We ran r2SCANh on the indium bismuth phosphide In$_{2}$BiP (#122) and found that its mean atomic volume is 31.2 Å3/atom.